DFT results

1. Ba4ZnCd3Sn4 [Imm2]: HSE06 theoretical E_gap 0.00 eV